Simulation summary

compound & symmetry & theory & volume of the unit cell [Å³] & number of atoms in the cell \\
\hline
Th3Pd3Sb4 & I-43d & DFT (PBE) & 979.6 & 40 \\